Simulation summary

* Ba2FeAuN (P4/mmm, #123): SevenNet-0 (machine-learned potential) unit cell volume 125.4 Å³, number of formula units Z 1
* CsTh6Al7Ge2Si9 (P-6m2, #187): r2SCAN cell volume (Z = 1) 560.5 Å³
* Pb2Ir2O7 (Fd-3m, #227): r2SCAN conventional cell volume (Z = 8) 1084 Å³
* Cs3Cl2Br (P-6m2, #187): PET-OMat-S (machine-learned potential) unit cell volume (6 atoms) 277.0 Å³
* tetragonal PbTiO3 (P4mm): r2SCAN cell volume V (5 atoms) 65.40 Å³
* SnGe2Si2 (R3m, #160): r2SCAN unit cell volume (hexagonal axes) 718.7 Å³, number of formula units Z 6
* Lu2Ni2In (P4/mbm, #127): r2SCAN cell volume (10 atoms) 185.6 Å³
* ScAl2Ga6 (P6/mmm, #191): PBEsol volume of the conventional unit cell (Z = 1) 154.7 Å³
* Y2CdGa3Ge (P-3m1, #164): r2SCAN cell volume V 302.7 Å³, number of formula units Z 2
* K2TlInCl4 (P2/m): r2SCAN+rVV10 conventional cell volume (8 atoms) 249.4 Å³, volume per atom 31.18 Å³
* UNiAs2 (P4/nmm, #129): r2SCAN volume of the conventional unit cell (Z = 2) 146.2 Å³
* Ti6TaMoCu4 (I4/mmm): HSE06 cell volume V 366.1 Å³, number of formula units Z 2